Computed values

Ti₄CoGa₃ (No. 25)
functional: DFT-r2SCAN
Vzz at the Co nucleus: 2.22 ×10²¹ V/m²
Co quadrupolar asymmetry parameter ηQ: 0.86
magnitude of CQ(Co): 22.6 MHz
maximum cobalt nuclear quadrupole resonance (NQR) frequency: 4.45 MHz